HSE06 hybrid DFT run on zinc blende MnSe finished: conventional cell volume = 206.1 Å³, number of atoms in the cell = 8, volume per atom = 25.76 Å³
r2SCAN+rVV10 run on Br9NpSe in P21/m finished: conventional cell volume (Z = 2) = 732.4 Å³, volume per atom = 33.29 Å³
HSE06 hybrid DFT run on Mg2BeP2 in P3m1 finished: conventional cell volume = 88.70 Å³, number of atoms in the cell = 5, volume per atom = 17.74 Å³
OFR2 run on AgInSb (silver indium antimonide) in P4/nmm finished: conventional cell volume (6 atoms) = 148.4 Å³
DFT-LDA run on PbO in Fm-3m finished: conventional cell volume (8 atoms) = 136.7 Å³
r2SCAN meta-GGA run on intermetallic CaLa2Cu9 in R-3m finished: conventional cell volume (hexagonal axes, Z = 3) = 592.2 Å³
DFT (PBEsol) run on 2H-BaCoO3 in P63/mmc finished: conventional cell volume = 128.9 Å³, number of formula units Z = 2
PET-OMAD-S+D3(BJ) (machine-learned potential) run on BiI2SbSe2 in Pmc21 finished: conventional cell volume = 343.7 Å³, number of atoms in the cell = 12, volume per atom = 28.64 Å³
r2SCAN meta-GGA run on YVSe4 (yttrium vanadium selenide) in I41/a finished: conventional cell volume = 604.3 Å³, number of atoms in the cell = 24
r2SCAN+U run on Ba2YV2F11 in P32 finished: conventional cell volume = 712.8 Å³, number of atoms in the cell = 48, volume per atom = 14.85 Å³
r2SCAN+rVV10 run on C12H10N2O4SZn in C2/c finished: conventional cell volume (120 atoms) = 1190 Å³
DFT (PBEsol) run on Hf2VB6 in R-3m finished: conventional cell volume (hexagonal axes) = 246.5 Å³, number of atoms in the cell = 27
r2SCAN meta-GGA run on C2N6Si5Zn3 in I-43m finished: conventional cell volume = 657.3 Å³, number of atoms in the cell = 64
CHGNet 0.3.0 (machine-learned potential) run on W in I4/mmm (remark: doubtful: it relaxed to a cell whose proportions differ from the given one's by over 8%) finished: conventional cell volume (2 atoms) = 32.84 Å³
r2SCANh run on In6Ga6As11P in Amm2 finished: conventional cell volume (48 atoms) = 1266 Å³, volume per atom = 26.38 Å³
rMS-RPBEl run on intermetallic HfIrAuIn in F-43m finished: conventional cell volume (16 atoms) = 286.6 Å³
SevenNet-l3i5 (machine-learned potential) run on IrPtSi2 (iridium platinum silicide) in Pmn21 finished: conventional cell volume (8 atoms) = 120.0 Å³, volume per atom = 15.00 Å³
GFN1-xTB (tight binding) run on GaAlP2 (gallium aluminum phosphide) in R3m finished: conventional cell volume (hexagonal axes) = 263.0 Å³, number of formula units Z = 3, volume per atom = 21.92 Å³
r2SCAN+rVV10 run on Cs4Sc3NpSe8 in R-3m finished: conventional cell volume (hexagonal axes, Z = 3) = 1442 Å³, volume per atom = 30.05 Å³
r2SCAN+rVV10 run on Tl2TiO5 (thallium titanium oxide) in Pnma finished: conventional cell volume (32 atoms) = 407.4 Å³, volume per atom = 12.73 Å³
r2SCAN meta-GGA run on MnNi2Sb (manganese nickel antimonide) in P4/mmm finished: conventional cell volume = 55.06 Å³, number of formula units Z = 1
MACE-MPA-0 (machine-learned potential) run on Ba2SmZrO6 (barium samarium zirconium oxide) in C2/m finished: conventional cell volume (20 atoms) = 336.9 Å³, volume per atom = 16.85 Å³
DFT (PBE) run on Nb2FePdSn2 in I-42d finished: conventional cell volume (24 atoms) = 458.2 Å³
r2SCAN meta-GGA run on intermetallic Sr2NiIr2 in Immm finished: conventional cell volume = 218.3 Å³, number of atoms in the cell = 10
r2SCAN+D3(BJ) run on Y2LuAlO6 (yttrium lutetium aluminum oxide) in R-3 finished: conventional cell volume (hexagonal axes) = 358.7 Å³, number of formula units Z = 3
r2SCAN meta-GGA run on Ca2Ti2SnO8 (calcium titanium tin oxide) in C2/m finished: conventional cell volume = 335.1 Å³, number of formula units Z = 2
HSE06 hybrid DFT run on CuGeSe7Y3 in P63 finished: conventional cell volume (Z = 2) = 558.5 Å³
MACE-MPA-0 (a learned potential that was trained on PBE), at its own relaxed structure and not DFT's run on half-Heusler HfPdSn in F-43m finished: conventional cell volume (12 atoms) = 258.5 Å³
HSE12s run on intermetallic Rh5Cu3 in Cmmm finished: conventional cell volume = 208.6 Å³, number of atoms in the cell = 16
DFT (PBE) run on NaInSe2 (sodium indium selenide) in R-3m finished: conventional cell volume (hexagonal axes) = 299.2 Å³, number of atoms in the cell = 12
r2SCAN meta-GGA run on intermetallic CaRuSn4 in I4/mcm finished: conventional cell volume (Z = 4) = 586.6 Å³, volume per atom = 24.44 Å³
r2SCANh run on LaNaO12Sr2Ti4 in P-42m finished: conventional cell volume = 232.8 Å³, number of atoms in the cell = 20